First-principles data

Experimentally, LiNaSO4 (P31c) has a density of 2.54 g/cm³ (hexagonal). With r2SCAN meta-GGA, we obtain for β-LiNaSO$_{4}$ a crystallographic density D$_{x}$ of 2.55 g/cc, an E$_{hull}$ (compound itself excluded from the hull) of -3 meV/atom and a crystal binding energy relative to isolated atoms of 4.43 eV/atom.